First-principles data

Calculations on the (110) surface of BNbO4 [F-43m] (5.4 Å film) with r2SCAN yield a CBM depth below vacuum of 4.6 eV.
Calculations on the (10-11) surface of trigonal GeInTe3 [P-31m, No. 162] (Te termination above In, from the bulk band edges) with r²SCAN+rVV10 yield a CBM depth below vacuum of 4.7 eV.
Calculations on the (010) surface of Tutton's salt Cs2Fe(SO4)2·6H2O (O termination above OH, from the bulk band edges) with r²SCAN+U yield a CBM depth below vacuum of 1.4 eV.
With HISS, we obtain for the (010) surface of orthorhombic ordered Sn0.25Si0.25Ge0.5 [Pmc2_1, No. 26] (film thickness: 7.1 Å, termination: H) a CBM depth below vacuum of 3.4 eV.
Calculations on the (10-10) surface of YAl3Cl12 [P3112] (ending in 2 Cl over 2 Al, 4 Cl, 2 Cl, Y (out of YCl2) and 4 Cl, from the bulk band edges) with r²SCAN+rVV10 yield a CBM depth below vacuum of 4.3 eV.
With r²SCAN+rVV10, we obtain for the (0001) surface of 4H-S2Sn (S termination above Sn, from the bulk band edges) a CBM depth below vacuum of 5.4 eV. As measured, S2Sn (P-3m1) has a surface electron affinity of 4.2 eV.
Calculations on a sheet of SnGeSe3 [P21/c] (2 layers) with HSE06 yield a CBM depth below vacuum of 3.9 eV.
With HSE06, we obtain for the (001) surface of Mg30CdZnO32 [P4/mmm] (ending in Mg7CdO8 over Mg8O7, from the bulk band edges) a CBM depth below vacuum of 0.0 eV.
Calculations on the (21-30) surface of trigonal BBaO5P [P3_121, No. 152] (O termination above half a layer of O, BaP (out of Ba2BP2O2), O (out of 3 O), O (out of BO2), O, half a layer of O, BaBP (out of Ba2BP2O2), BO2, O, 3 O, O, BO (out of BO2) and BaP, from the bulk band edges) with HSE06 yield a CBM depth below vacuum of 0.3 eV.
With PBEsol, we obtain for the (11-20) surface of rhombohedral AsB4PSb2 [R3m, No. 160] (film thickness 8.7 Å) a CBM depth below vacuum of 4.8 eV.
Calculations on the (001) surface of tetragonal Na4O5U [I4/m, No. 87] (Na4O5U termination above Na4O5U, from the bulk band edges) with r2SCAN yield a CBM depth below vacuum of 1.9 eV.
Calculations on the (010) surface of monoclinic Ca3O6Te [P2_1/c, No. 14] (O termination above O and CaO, from the bulk band edges) with HSE06 yield a CBM depth below vacuum of 2.1 eV.
Calculations on the (110) surface of orthorhombic K3NbO2S2 [Fmm2, No. 42] (film thickness 6.9 Å) with PBEsol yield a CBM depth below vacuum of 2.2 eV.
Calculations on the (10-1) surface of Sr2CaSnTe4 [P2/m] (ending in SrCaTe2 over SrSnTe2, from the bulk band edges) with HSE06 yield a CBM depth below vacuum of 2.1 eV.
With r2SCAN, we obtain for the (110) surface of orthorhombic AgAsNa2 [Cmcm, No. 63] (Na termination above As, from the bulk band edges) a CBM depth below vacuum of 2.1 eV.
Calculations on the (101) surface of GeSi3 [P-4m2] (ending in half a plane of Si over GeSi, from the bulk band edges) with r2SCAN yield a CBM depth below vacuum of 4.7 eV.
With HSE06, we obtain for the (20-1) surface of monoclinic B36CSc2Si9 [Cm, No. 8] (half a layer of Sc termination above Si, from the bulk band edges) a CBM depth below vacuum of 4.1 eV.
Calculations on the (112) surface of K2Na(NH2)3 [P42/m] (ending in 2 H (out of NH4) over half a plane of K, NH2 (out of NH4) and N, from the bulk band edges) with HSE06 yield a CBM depth below vacuum of 0.9 eV.
Calculations on the (21-30) surface of 6H-SeZn (SeZn termination above SeZn, from the bulk band edges) with r2SCAN yield a CBM depth below vacuum of 4.2 eV. Measurements on SeZn (cubic, F-43m) find a surface electron affinity of 4.09 eV.
Calculations on the (101) surface of chalcopyrite CuInTe2 (Te termination above In, from the bulk band edges) with HSE06 yield a CBM depth below vacuum of 4.2 eV.
Calculations on the (100) surface of cubic In2MgS4 [Fd-3m, No. 227] (half a layer of Mg termination above In2S4, from the bulk band edges) with HSE06 yield a CBM depth below vacuum of 4.2 eV.
With MS-PBEl, we obtain for the (100) surface of tetragonal AgAuH6Rb2 [I4/mmm, No. 139] (film thickness 11.7 Å) a CBM depth below vacuum of 1.8 eV.
With PBEsol, we obtain for the (001) surface of monoclinic GaInN3Y [P2_1, No. 4] (film thickness 10.6 Å) a CBM depth below vacuum of 2.4 eV.
With HSE06, we obtain for the (001) surface of NaAlF4 [Cmcm] (ending in half a plane of F over NaAlF, from the bulk band edges) a CBM depth below vacuum of 2.2 eV.